DFT results

FeGe₂ [P4₂/mnm]; HSE (remark: doubtful: it includes the strain energy of another functional's geometry); total-energy difference E − E_I4/mcm 221.7 meV atom⁻¹